DFT results

LaIrSb [P63/mmc] was studied in PET-OMat-S (machine-learned potential), where its elastic stiffness c11 equals 150.4 GPa, its elastic stiffness c12 equals 157.8 GPa, its elastic stiffness c13 equals 61.12 GPa, its elastic stiffness c33 equals 77.12 GPa and its elastic stiffness c44 equals 25.21 GPa. Within EAM (force field), TaNi [No. 129] is found to have an elastic stiffness c11 of 121.4 GPa, an elastic stiffness c12 of 131.6 GPa, an elastic stiffness c13 of 122.8 GPa, an elastic stiffness c33 of 176.3 GPa and an elastic stiffness c44 of 66.38 GPa. Ti2CuAl4 [No. 166] was studied in SevenNet-0 (machine-learned potential) (remark: doubtful: it relaxed to a cell whose proportions differ from the given one's by over 8%), where its elastic stiffness c11 equals 145.4 GPa, its elastic stiffness c12 equals 95.85 GPa, its elastic stiffness c13 equals 74.97 GPa, its elastic stiffness c33 equals 199.3 GPa and its elastic stiffness c44 equals 17.36 GPa. Within DFT-PBEsol, PbInAlF6 [No. 149] (remark: doubtful: the cell is unstable against strain in DFT) is found to have an elastic stiffness c11 of 63.87 GPa, an elastic stiffness c12 of 64.54 GPa, an elastic stiffness c13 of 19.79 GPa, an elastic stiffness c33 of 28.70 GPa and an elastic stiffness c44 of 6.89 GPa. Within HSE12s, PbSiC [No. 164] (remark: doubtful: the cell is unstable against strain in DFT) is found to have an elastic stiffness c11 of 100.2 GPa, an elastic stiffness c12 of 36.37 GPa, an elastic stiffness c13 of 17.80 GPa, an elastic stiffness c33 of 85.03 GPa and an elastic stiffness c44 of -15.74 GPa. V12Cu3Ni [No. 139] was studied in DFT-PBEsol (remark: doubtful: the cell is unstable against strain in DFT), where its elastic stiffness c11 equals 286.9 GPa, its elastic stiffness c12 equals 152.7 GPa, its elastic stiffness c13 equals 138.6 GPa, its elastic stiffness c33 equals 332.1 GPa and its elastic stiffness c44 equals 83.30 GPa.